Simulation summary

β-Mg2P2O7 (C2/m) by r2SCAN+rVV10 => total magnetic moment 0.00 μB per formula unit
Cu3Mn (Pm-3m) by r2SCAN => total magnetic moment 0.00 μB per formula unit
CaGeN2 (I-42d) by r2SCAN => total magnetic moment 0.00 μB per formula unit
Bi2YbO4 (P2_1/m) by r2SCAN+rVV10 => total magnetic moment 0.50 μB per formula unit
V3SrO9 (C222_1) by r2SCAN (remark: the magnetic order is undecided) => total magnetic moment 1.00 μB per formula unit
InAl(PO4)2 (C2/m) by r2SCAN => total magnetic moment 0.00 μB per formula unit
Ti6Ge (C2/c) by r2SCAN (remark: the magnetic order is undecided) => total magnetic moment 0.02 μB per formula unit
Ba10O26P6 (P-3) by r2SCAN => total magnetic moment 0.00 μB per formula unit